First-principles data

Nb4Ta3Mo2 (space group P-3m1, trigonal) by MS1 → ΔEf -0.06 eV per atom
stannite Cu2ZnSiTe4 (space group I-42m) by HSE06 + spin-orbit coupling → undoped Seebeck coefficient α at 600 K (scattering rate ∝ DOS) -380 μV K⁻¹, undoped Seebeck coefficient α at 900 K (scattering rate ∝ DOS) -270 μV K⁻¹
Ba2TlPCl2 (space group P-6m2, hexagonal), biaxially strained by +1.5% in the (0001) plane by MS2 → strain energy Es 2.452 meV/atom, half-trace of the in-plane stress tensor (compression negative) 0.850 GPa
Ba3NF3 (space group P2_1/m, monoclinic) by r²SCAN + spin-orbit coupling (remark: The undoped crystal's own electrons and holes change the coefficient by 10 μV/K or more up to 10¹⁸ per cm³ at 900 K, and the second set's often at heavier doping and lower temperature too. Those values hang on the gap, and on giving electrons and holes the same relaxation time. r2SCAN usually makes a gap too narrow. HSE06 gives these bands a gap of 2.27 eV) → intrinsic conductivity normalised by the relaxation time τ at 900 K 0.0012 ×10¹⁸ per Ω m s